| crystal | symmetry | case | functional | remark | result |
|---|---|---|---|---|---|
| SrMg2Cu | Cmcm | - | r2SCAN meta-GGA | - | enthalpy of formation -0.09 eV atom⁻¹ |
| Al4C2SeS | I-4 | B on C's site, site 2c at 0 0.5 0.25 | HSE06 hybrid DFT | - | (0/+1) level relative to the valence band maximum 0.55 eV; (0/+1) level's depth below the conduction band minimum 1.74 eV; (−1/0) level relative to the valence band maximum 1.24 eV; (−1/0) level's depth below the conduction band minimum 1.05 eV |
| Mg8InGa2 | P-1, No. 2 | - | r2SCAN meta-GGA | metallic, and in good metals electrons carry most of the heat | ratio of bulk to shear moduli (K/G) 2.25; P-wave velocity VP 4.75 km s⁻¹; shear sound velocity 2.51 km s⁻¹; average speed of sound 2.80 km s⁻¹; Debye temperature 302 K; minimum phonon thermal conductivity 0.71 W m⁻¹ K⁻¹ |
| YPd2Ge2 | I4/mmm, No. 139 | - | HSE06 hybrid DFT | - | cell volume per atom 18.2 Å3/atom |
| Ba2Nb2O7 | C2/m | holes | HSE06 + SOC | - | peak τ-scaled power factor σS²/τ at 300 K 9.8 ×10¹⁰ W/(m K² s); peak τ-scaled power factor σS²/τ at 600 K 13 ×10¹⁰ W/(m K² s); peak τ-scaled power factor σS²/τ at 900 K 14 ×10¹⁰ W/(m K² s) |
| Li2InPaBr8 | P2/m, No. 10 | - | r2SCAN+rVV10 | - | calculated lowest direct bandgap 0.49 eV; calculated band-gap energy (incl. SOC) 0.33 eV |
| LaOS | Cmce, No. 64 | - | r2SCAN meta-GGA | - | shortest S–S bond length 2.10 Å; minimum lanthanum–oxygen bond distance d_min 2.39 Å |
| ZrSi2(010)/Si(001), O interstitial at the interface | - | 1.69×10¹⁴/cm² | HSE06 hybrid DFT | the contact is strongly strained; an idealized interface; the same calculation in r2SCAN failed its lab check | dopant segregation energy (interface minus Si bulk) -0.17 eV; E(solute at interface) − E(solute in bulk ZrSi2) -1.00 eV; partitioning energy (bulk ZrSi2 minus bulk Si) 0.83 eV |